DFT results

r2SCAN+rVV10 predicts that Cu(111) on a B₂O₃(01−11) substrate (remark: this method failed a lab check: a work of adhesion's change between two substrates) has a work of separation of 0.370 J/m², a work of adhesion (at most twice the metal's surface energy) of 0.367 J/m² and a contact angle of 143 degrees. DFT-r2SCAN gives Si3C in C2/m a lowest optical phonon at the zone centre (negative if imaginary) of 51.49 cm⁻¹. DFT-r2SCAN gives CrPd₆Pt₂ in P-1, no. 2 a states at the Fermi level per eV per atom of its element (Cr 3d) of 1.43, a states at the Fermi level per eV per atom of its element (Pd 4d) of 1.27 and a states at the Fermi level per eV per atom of its element (Pt 5d) of 1.47. DFT-r2SCAN gives SnPbYI₇ in Cm, no. 8 a mean electronic relative permittivity of 5.468 and a long-wavelength refractive index (mean over directions) of 2.338. DFT-r2SCAN predicts that LaRuAl₁₁ in C2/m, no. 12 has a plasma frequency of 4.96 eV, a rms Fermi velocity of 6.58 ×10⁵ m/s, a resistivity times mean free path of 14.4 ×10⁻¹⁶ Ω m², a lowest plasma frequency of 3.92 eV, a highest plasma frequency of 5.70 eV and a resistivity times mean free path along best axis of 11.1 ×10⁻¹⁶ Ω m². DFT-r2SCAN gives Mg₄ZnCdSe₆ in C2/m, no. 12 a calculated smallest direct gap of 1.371 eV. DFT-r2SCAN predicts that the (110) facet of Bi₃IrO₇ in Cmcm, no. 63 (terminated by a half layer of O over 3 O) has a work function of 5.19 eV. DFT-HSE06 predicts that C₁₂H₈N₂O₉P₂VZn₂ in P-1, no. 2 has a calculated least direct gap of 3.28 eV. r2SCAN with spin–orbit coupling gives Pb3O2Br2 in Pnma a valence spin splitting of 0.00 meV, a valence spin splitting coefficient α of 0.00 eV Å, a conduction spin splitting of 0.00 meV and a conduction spin splitting coefficient α of 0.00 eV Å. vdW-DF3-opt2 gives antifluorite Li₂Te a formation energy of -1.06 eV per atom. Experimentally, it has a formation enthalpy of -355.64 kJ/mol (298.15 K). DFT-r2SCAN predicts that Hf2FeNi in P4/mmm has a field gradient Vzz (Ni) of -0.40 ×10²¹ V/m², a field gradient's asymmetry (Ni) of 0.00, a quadrupole coupling size (Ni) of 1.57 MHz and a highest NQR line (Ni) of 0.783 MHz. DFT-r2SCAN gives a film of NbNi₃ on α-Ga₂O₃(0001) an interface energy of 1.54 J/m².